Calculated properties

monoclinic Mg$_{2}$ZnP$_{3}$H$_{3}$ [C2] by HSE06 hybrid DFT → unit cell volume 630.0 Å³, number of formula units Z 4
monoclinic Na$_{2}$SiSe$_{3}$ [C2/m] by r2SCAN meta-GGA → volume of the unit cell 675.8 Å³, number of atoms in the cell 24
tetragonal AlZnSbO [P4/nmm] by MACE-MPA-0 (machine-learned potential) → unit cell volume (8 atoms) 138.6 Å³
orthorhombic Ba$_{2}$Cu$_{2}$In intermetallic [Immm] by HSE06 hybrid DFT → conventional cell volume 305.7 Å³, number of atoms in the cell 10, volume per atom 30.57 Å³
hexagonal TiPo [P6$_{3}$/mmc] by r2SCAN meta-GGA → conventional cell volume (4 atoms) 104.8 Å³, volume per atom 26.19 Å³
orthorhombic palladium hafnium sulfide (PdHfS$_{2}$) [Pnma] by r2SCAN meta-GGA → volume of the unit cell 296.2 Å³, number of formula units Z 4
hexagonal Ga$_{5}$C$_{3}$N [P6$_{3}$mc] by r2SCAN meta-GGA → conventional cell volume (Z = 2) 220.0 Å³, volume per atom 12.22 Å³
cubic rubidium copper scandium chloride (Rb$_{2}$CuScCl$_{6}$) [Fm$\bar{3}$m] by r2SCAN+U+rVV10 → unit cell volume 993.2 Å³, number of formula units Z 4
tetragonal Zr$_{4}$RhFe intermetallic [I422] by r2SCAN meta-GGA → volume of the conventional unit cell (Z = 2) 233.1 Å³
trigonal cadmium mercury selenide (Cd$_{2}$HgSe$_{3}$) [P3m1] by PET-OMAD-S (machine-learned potential) → conventional cell volume (6 atoms) 170.2 Å³, volume per atom 28.36 Å³
Hf3TaP4 [P3m1] by SevenNet-l3i5 (machine-learned potential) → cell volume 140.1 Å³, number of atoms in the cell 8, volume per atom 17.51 Å³
GaB2N3 [P3m1] by HSE12 → cell volume V (Z = 1) 45.23 Å³